When tetragonal Sc5Rh4Ag in P4/mmm is calculated with DFT (r2SCAN), the unit-cell volume (Z = 1) is 172.3 Å³ and the volume per atom is 17.23 Å³. When K2CaThTe4 in P2/m is calculated with r2SCAN+rVV10, the cell volume V (Z = 1) is 294.3 Å³. We ran DFT-PBE on marcasite FeS2 in Pnnm and found that its cell volume (Z = 2) is 81.27 Å³. When CuIrSnSe4 in Imma is calculated with MACE-MPA-0 (machine-learned potential), the unit cell volume (Z = 4) is 621.3 Å³. When LiF in Fm-3m is calculated with PBEsol+D3(BJ), the conventional cell volume is 64.09 Å³ and the number of atoms in the cell is 8. When Cd4ZnSe3S2 in C2 is calculated with DFT (r2SCAN), the unit cell volume is 522.0 Å³, the number of atoms in the cell is 20 and the volume per atom is 26.10 Å³. When orthorhombic Ga4PAsSb2 in Amm2 is calculated with SevenNet-0 (machine-learned potential), the volume of the unit cell is 412.5 Å³ and the number of formula units Z is 2. We ran PET-OMat-S (machine-learned potential) on rhombohedral GaAl3P3Sb in R3m and found that its unit cell volume (hexagonal axes) is 551.2 Å³ and its number of atoms in the cell is 24. When monoclinic KH2I in P2_1/m is calculated with rVV10, the conventional cell volume (Z = 2) is 216.2 Å³. We ran DFT (r2SCAN) on SrZrSb2O8 in Cmmm and found that its cell volume is 320.0 Å³ and its number of atoms in the cell is 24. We ran DFT (r2SCAN) on hexagonal Ti4InC2P in P-6m2 and found that its volume of the unit cell is 110.7 Å³, its number of formula units Z is 1 and its volume per atom is 13.83 Å³. When cubic Tl3TaS4 in I-43m is calculated with HSEsol, the volume of the unit cell is 444.3 Å³ and the number of atoms in the cell is 16.